{"compound": "Cu2ZnCdV2O8", "space_group": "C2/m", "method": "r2SCAN+D3(BJ)", "remark": "doubtful", "static relative permittivity": 15.2}
{"compound": "indium vanadate", "space_group": "Cmcm", "system": "+1.6% [100] uniaxial strain", "method": "PBEsol", "static relative permittivity": 9.5}
{"compound": "ZrSnO4", "space_group": "P2/c", "method": "PBE0", "static relative permittivity": 17.5}
{"compound": "Li5CrCl8", "space_group": "Cmmm", "method": "r2SCAN+U and HSE06", "static relative permittivity": 8.2}
{"compound": "C6H2B2F2Se4", "space_group": "P-1", "method": "r2SCAN+D3(BJ)-ATM", "static relative permittivity": 3.7}
{"compound": "barium hexafluorostannate", "space_group": "Fm-3m", "system": "under biaxial strain of -1.6% in the (001) plane", "method": "r2SCAN", "static relative permittivity": 4.5}
{"compound": "Pb3CdSTe3", "space_group": "R3m", "method": "PBEsol", "remark": "doubtful", "static relative permittivity": 113.8}
{"compound": "UCdO4", "space_group": "Cmmm", "system": "+2.4% axial strain along [001] at fixed cross-section", "method": "PBEsol", "static relative permittivity": 16.7}